Calculated properties

SrRh₂As₂ (I4/mmm, No. 139) was studied in r2SCAN, where its phonon energy at 50% accumulation of the 77 K electrical resistivity equals 7.0 meV.
Hf₂InC MAX phase was studied in r2SCAN, where its phonon energy at 50% accumulation of the 77 K electrical resistivity equals 15 meV.